Calculated properties

antiperovskite BiMg<sub>3</sub>N, p-type transport / HSE06 + SOC / maximum power factor per unit relaxation time (PF/τ) at 300 K: 4.8 ×10¹⁰ W/(m K² s) / maximum power factor per unit relaxation time (PF/τ) at 600 K: 13 ×10¹⁰ W/(m K² s) / maximum power factor per unit relaxation time (PF/τ) at 900 K: 31 ×10¹⁰ W/(m K² s)
Tl<sub>3</sub>SbBr<sub>6</sub> (P2<sub>1</sub>/c) / r2SCAN+rVV10 / theoretical E<sub>g</sub>: 2.05 eV